Simulation summary

r2SCAN meta-GGA run on skutterudite IrAs₃ (3 1 0) surface, outermost layer half a layer of Ir, subsurface As finished: work function φ = 4.67 eV